DFT-r2SCAN predicts that Hf6PtSn2 in P-62m (remark: −2.83 eV on another face) has a r²SCAN adsorption energy of F of -3.138 eV.

DFT-r2SCAN gives the NbMnCo4(111) surface in F-43m a r²SCAN adsorption energy of F of -1.605 eV.